First-principles data

r2SCAN meta-GGA gives a dilute P solute in orthorhombic platinum digermanide (PtGe2) (#64) a solution enthalpy ΔH_sol of phosphorus of 0.52 eV, a solution energy of P at the solubility limit of 1.20 eV, a V(cell with one P solute) − V(pristine cell) of -1.5 Å3 and a heat of solution at saturation minus that from the element of 0.68 eV.